Calculated properties

At the HSE06 with spin–orbit coupling level, trigonal YbMg2Sb2 (P-3m1, trigonal) shows an intrinsic thermopower at 600 K with a scattering rate proportional to the density of states of 210 μV/K and an intrinsic thermopower at 900 K with a scattering rate proportional to the density of states of -131 μV/K.
According to HSE06 with spin–orbit coupling, 1T-TiS2 has an intrinsic thermopower at 300 K with a scattering rate proportional to the density of states of 881 μV/K, an intrinsic thermopower at 600 K with a scattering rate proportional to the density of states of 434 μV/K and an intrinsic thermopower at 900 K with a scattering rate proportional to the density of states of 287 μV/K.
According to HSE06 with spin–orbit coupling, monoclinic Cd2ZnTe3 (Cc, monoclinic) has an intrinsic thermopower at 900 K with a scattering rate proportional to the density of states of -818 μV/K.
At the r2SCAN with spin–orbit coupling level, monoclinic NbS4 (C2/c, monoclinic) (remark: The undoped crystal's own electrons and holes change the coefficient by 10 μV/K or more up to 10¹⁸ per cm³ at 900 K, and the second set's often at heavier doping and lower temperature too. Those values hang on the gap, and on giving electrons and holes the same relaxation time. r2SCAN usually makes a gap too narrow) shows an intrinsic thermopower at 600 K with a scattering rate proportional to the density of states of -170 μV/K and an intrinsic thermopower at 900 K with a scattering rate proportional to the density of states of 114 μV/K.
At the r2SCAN with spin–orbit coupling level, Rb2TeSe4 (C2/m) (remark: The undoped crystal's own electrons and holes change the coefficient by 10 μV/K or more up to 10¹⁸ per cm³ at 900 K, and the second set's often at heavier doping and lower temperature too. Those values hang on the gap, and on giving electrons and holes the same relaxation time. r2SCAN usually makes a gap too narrow. HSE06 gives these bands a gap of 1.62 eV) shows an intrinsic thermopower at 600 K with a scattering rate proportional to the density of states of -529 μV/K and an intrinsic thermopower at 900 K with a scattering rate proportional to the density of states of -465 μV/K.
At the r2SCAN with spin–orbit coupling level, tetragonal SrPtGe3 (I4mm, tetragonal) (remark: The undoped crystal's own electrons and holes change the coefficient by 10 μV/K or more up to 10²¹ per cm³ at 300 K, up to 10²¹ at 600 K and up to 10²¹ at 900 K, and the second set's often at heavier doping and lower temperature too. Those values, of which some even have their sign reversed, hang on the overlap, and on giving electrons and holes the same relaxation time. HSE06 gives these bands no gap) shows an intrinsic thermopower at 300 K with a scattering rate proportional to the density of states of -3 μV/K, an intrinsic thermopower at 600 K with a scattering rate proportional to the density of states of -3 μV/K and an intrinsic thermopower at 900 K with a scattering rate proportional to the density of states of -6 μV/K.
According to r2SCAN with spin–orbit coupling, cubic BaPdSi (P213, cubic) (remark: The undoped crystal's own electrons and holes change the coefficient by 10 μV/K or more up to 10²¹ per cm³ at 300 K, up to 10²¹ at 600 K and up to 10²¹ at 900 K, and the second set's often at heavier doping and lower temperature too. Those values hang on the overlap, and on giving electrons and holes the same relaxation time. HSE06 gives these bands no gap) has an intrinsic thermopower at 300 K with a scattering rate proportional to the density of states of -6 μV/K, an intrinsic thermopower at 600 K with a scattering rate proportional to the density of states of -12 μV/K and an intrinsic thermopower at 900 K with a scattering rate proportional to the density of states of -16 μV/K.
According to HSE06 with spin–orbit coupling, α-SnS has an intrinsic thermopower at 600 K with a scattering rate proportional to the density of states of -838 μV/K and an intrinsic thermopower at 900 K with a scattering rate proportional to the density of states of -546 μV/K.
At the HSE06 with spin–orbit coupling level, Ti2ReB2 (P4/mbm) shows an intrinsic thermopower at 300 K with a scattering rate proportional to the density of states of 2 μV/K, an intrinsic thermopower at 600 K with a scattering rate proportional to the density of states of 7 μV/K and an intrinsic thermopower at 900 K with a scattering rate proportional to the density of states of 10 μV/K.
According to HSE06 with spin–orbit coupling, monoclinic Ge3TeSe2 (P21/m, monoclinic) has an intrinsic thermopower at 300 K with a scattering rate proportional to the density of states of -616 μV/K, an intrinsic thermopower at 600 K with a scattering rate proportional to the density of states of -287 μV/K and an intrinsic thermopower at 900 K with a scattering rate proportional to the density of states of -158 μV/K.
At the r2SCAN with spin–orbit coupling level, Zr2InC MAX phase (remark: The undoped crystal's own electrons and holes change the coefficient by 10 μV/K or more up to 10²¹ per cm³ at 300 K, up to 10²¹ at 600 K and up to 10²¹ at 900 K, and the second set's often at heavier doping and lower temperature too. Those values hang on the overlap, and on giving electrons and holes the same relaxation time. r2SCAN can close a real gap. HSE06 gives these bands no gap) shows an intrinsic thermopower at 300 K with a scattering rate proportional to the density of states of -2 μV/K and an intrinsic thermopower at 900 K with a scattering rate proportional to the density of states of -6 μV/K.
According to r2SCAN with spin–orbit coupling, Ag2SnTeSe2 (Cmc21) (remark: The undoped crystal's own electrons and holes change the coefficient by 10 μV/K or more up to 10¹⁸ per cm³ at 300 K, up to 10¹⁹ at 600 K and up to 10²⁰ at 900 K, and the second set's often at heavier doping and lower temperature too. Those values, of which some even have their sign reversed, hang on the gap, and on giving electrons and holes the same relaxation time. r2SCAN usually makes a gap too narrow. HSE06 gives these bands a gap of 0.63 eV) has an intrinsic thermopower at 300 K with a scattering rate proportional to the density of states of -268 μV/K, an intrinsic thermopower at 600 K with a scattering rate proportional to the density of states of -129 μV/K and an intrinsic thermopower at 900 K with a scattering rate proportional to the density of states of -88 μV/K.
At the r2SCAN with spin–orbit coupling level, tetragonal Zn2GeSiAs4 (I-4, tetragonal) (remark: The undoped crystal's own electrons and holes change the coefficient by 10 μV/K or more up to 10¹⁸ per cm³ at 900 K, and the second set's often at heavier doping and lower temperature too. Those values hang on the gap, and on giving electrons and holes the same relaxation time. r2SCAN usually makes a gap too narrow. HSE06 gives these bands a gap of 1.34 eV) shows an intrinsic thermopower at 600 K with a scattering rate proportional to the density of states of -557 μV/K and an intrinsic thermopower at 900 K with a scattering rate proportional to the density of states of -381 μV/K.
At the r2SCAN with spin–orbit coupling level, tetragonal YbClF (P4/nmm, tetragonal) (remark: The undoped crystal's own electrons and holes change the coefficient by 10 μV/K or more up to 10¹⁹ per cm³ at 300 K, up to 10²¹ at 600 K and up to 10²¹ at 900 K, and the second set's often at heavier doping and lower temperature too. Those values, of which some even have their sign reversed, hang on the gap, and on giving electrons and holes the same relaxation time. r2SCAN usually makes a gap too narrow. HSE06 gives these bands a gap of 2.61 eV; The holes are so heavy that they may hop rather than move in bands, which the calculation assumes) shows an intrinsic thermopower at 600 K with a scattering rate proportional to the density of states of -289 μV/K and an intrinsic thermopower at 900 K with a scattering rate proportional to the density of states of -181 μV/K.
At the r2SCAN with spin–orbit coupling level, orthorhombic Sr2MgBiSb (Cmc21, orthorhombic) (remark: The undoped crystal's own electrons and holes change the coefficient by 10 μV/K or more up to 10¹⁸ per cm³ at 900 K, and the second set's often at heavier doping and lower temperature too. Those values hang on the gap, and on giving electrons and holes the same relaxation time. r2SCAN usually makes a gap too narrow. HSE06 gives these bands a gap of 0.88 eV) shows an intrinsic thermopower at 600 K with a scattering rate proportional to the density of states of -480 μV/K and an intrinsic thermopower at 900 K with a scattering rate proportional to the density of states of -345 μV/K.
According to r2SCAN with spin–orbit coupling, orthorhombic CdZn4Te4Se (Imm2, orthorhombic) has an intrinsic thermopower at 900 K with a scattering rate proportional to the density of states of -766 μV/K.